crystal & symmetry & case & theory & remark & heat of formation [eV atom⁻¹] & lab value \\
\hline
spinel NbCoLiO₄ & - & - & r²SCAN+U & - & -2.38 & - \\
BiNiTe & P213 & - & r2SCAN & - & -0.14 & - \\
TlKTe₂ & R3̄m & - & r²SCAN+rVV10 & - & -0.51 & - \\
Rh₃ScB₂ & P6̄2m & - & PBEsol & - & -0.69 & - \\
Ca2BN2(N3) & C2/m & - & r2SCAN & - & -0.84 & - \\
Mo₅Si₂P & Fmmm & - & PBE & - & -0.40 & - \\
LiIn2P2 & R-3m & - & r²SCAN+rVV10 & - & -0.44 & - \\
TlCd₂Mg & I4/mmm & - & r2SCAN & - & 0.01 & - \\
LaRuPO & P4/nmm & - & r2SCAN & - & -2.25 & - \\
Sn₅Ge₂As₂Te₁₀ & Cm & - & r²SCAN+rVV10 & - & -0.14 & - \\
Al₆P₅N & P31m & - & PBEsol & - & -0.66 & - \\
Cs2Tl4Se3 & C2/m & - & r²SCAN+rVV10 & - & -0.74 & - \\
Bi₄Te₃Se₃ & Pmn2₁ & spin-paired calculation & r²SCAN+rVV10 & - & -0.31 & - \\
chernovite (yttrium arsenate) & - & - & HSE06 & - & -2.50 & - \\
AlLiRb₂F₆ & R3̄m & - & r2SCAN & - & -3.47 & - \\
arsenic(III) oxide (As₂O₃) & Pc & - & r²SCAN+D4 & - & -0.98 & As2O3 (porcelain-like): formation enthalpy = -156.4 kcal/mol (from crystalline arsenic) \\
Sc₂BiLaO₆ & P3̄m1 & - & PBE & doubtful: it includes the strain energy of another functional's geometry & -2.90 & - \\
PdNiBa₂H₆ & I4/mmm & spin-paired calculation & r2SCAN & - & -0.51 & - \\
NaAsCO & R3m & - & r2SCAN & - & -0.47 & - \\
vacancy-ordered double perovskite cesium tin(IV) chloride & Fm3̄m & - & r2SCAN & - & -1.78 & - \\
InSm₇Tl₈Se₁₆ & P2/m & spin-paired calculation & r²SCAN+rVV10 & - & -1.46 & - \\
SnCsSiH & P3m1 & - & HSE06 & - & -0.12 & - \\
Ta₂TiHfO₆ & P1̄ & - & PBE & - & -2.69 & - \\
IrMnP & Pnma & - & PBE & - & -0.45 & - \\
CoBa₂O₃ & P4/nmm & - & r²SCAN+U & - & -2.31 & - \\
Pd₂NdO₄ & I4₁/a & - & PBE & - & -1.54 & - \\
PbF3 & R-3 & - & r²SCAN+rVV10 & - & -2.33 & - \\
Cu₂CaLiP₂ & P3̄m1 & - & r2SCAN & - & -0.73 & - \\
WNbTaC₃ & I4mm & - & MS2 & doubtful: it includes the strain energy of another functional's geometry & -0.26 & - \\
rock-salt germanium monosulfide & - & - & PET-OMat-S (machine-learned potential) & - & -0.21 & GeS (orthorhombic, Pnma): formation enthalpy = -69 kJ/mol \\
TaUFrO₆ & P4₁ & - & r2SCAN & - & -3.08 & - \\
beta-mercury(II) iodate & - & - & r²SCAN+D4 & - & -0.38 & - \\